{"compound": "In2Ga2SSe3", "space_group": "P3m1", "method": "r2SCAN+D3(BJ)", "cell volume V [Å³]": 209.6, "number of atoms in the cell": 8, "volume per atom [Å³]": 26.20}
{"compound": "AgNO3", "space_group": "P21/m", "method": "r²SCAN", "cell volume V [Å³]": 128.8, "number of formula units Z": 2, "volume per atom [Å³]": 12.88}
{"compound": "TaMnRh6", "space_group": "P4/mmm", "method": "GGA-PBEsol", "cell volume V (8 atoms) [Å³]": 111.0}
{"compound": "NbWO4", "space_group": "Cmmm", "method": "GGA-PBEsol", "cell volume V [Å³]": 135.3, "number of formula units Z": 2, "volume per atom [Å³]": 11.27}
{"compound": "InAlCO", "space_group": "P3m1", "method": "GGA-PBEsol", "cell volume V (4 atoms) [Å³]": 54.69, "volume per atom [Å³]": 13.67}
{"compound": "Nb3B2", "space_group": "P4/mbm", "method": "GGA-PBE", "cell volume V [Å³]": 127.2, "number of formula units Z": 2, "volume per atom [Å³]": 12.72}
{"compound": "Ruddlesden-Popper ZrSr2O4", "method": "r²SCAN", "cell volume V (Z = 2) [Å³]": 216.6}
{"compound": "Sn3ZrS6", "space_group": "Pm", "method": "r2SCAN+rVV10", "cell volume V [Å³]": 252.5, "number of formula units Z": 1}
{"compound": "Cd2STe", "space_group": "R3m", "method": "SevenNet-l3i5 (machine-learned potential)", "cell volume V (hexagonal axes) [Å³]": 744.1, "number of formula units Z": 6}
{"compound": "GaAl4AsSb4", "space_group": "R3m", "method": "r2SCANh", "cell volume V (hexagonal axes) [Å³]": 838.0, "number of formula units Z": 3}
{"compound": "InBe2RbCl6", "space_group": "C2/c", "method": "r2SCAN+rVV10", "cell volume V (Z = 4) [Å³]": 1108}
{"compound": "rocksalt AlAs", "method": "PET-MAD-S 1.6 (machine-learned potential)", "cell volume V (Z = 4) [Å³]": 146.5, "volume per atom [Å³]": 18.32}
{"compound": "GaIrRuCr", "space_group": "F-43m", "method": "r²SCAN", "cell volume V [Å³]": 215.4, "number of formula units Z": 4}
{"compound": "Na2SeO4", "space_group": "Fddd", "method": "r²SCAN", "cell volume V [Å³]": 768.2, "number of formula units Z": 8, "volume per atom [Å³]": 13.72}
{"compound": "NbSiB", "space_group": "Cmcm", "method": "r2SCAN+rVV10", "cell volume V (12 atoms) [Å³]": 148.7, "volume per atom [Å³]": 12.39}
{"compound": "Cr3Ge", "space_group": "Pm-3n", "method": "GGA-PBEsol", "cell volume V (Z = 2) [Å³]": 93.22}
{"compound": "AuAlI4", "space_group": "I-4", "method": "r2SCAN+D3(BJ)", "cell volume V (12 atoms) [Å³]": 456.7}
{"compound": "OsCaTl2O6", "space_group": "C2/m", "method": "r²SCAN", "cell volume V (20 atoms) [Å³]": 290.2}
{"compound": "ZnCs3Cl5", "space_group": "I4/mcm", "method": "GGA-PBEsol", "cell volume V (Z = 4) [Å³]": 1196}
{"compound": "MoO2Br2", "space_group": "Cm", "method": "r2SCAN+rVV10", "cell volume V (10 atoms) [Å³]": 237.7, "volume per atom [Å³]": 23.77}
{"compound": "SC16 GaAs", "method": "r²SCAN", "cell volume V [Å³]": 337.3, "number of atoms in the cell": 16}
{"compound": "α-Zr", "space_group": "P63/mmc", "method": "r²SCAN", "cell volume V [Å³]": 47.01, "number of atoms in the cell": 2}
{"compound": "TeO2", "space_group": "P21/c", "method": "r2SCAN+rVV10", "cell volume V [Å³]": 186.0, "number of atoms in the cell": 12, "volume per atom [Å³]": 15.50}
{"compound": "NiPd2VGe2", "space_group": "P-4m2", "method": "GGA-PBEsol", "cell volume V (Z = 1) [Å³]": 84.84}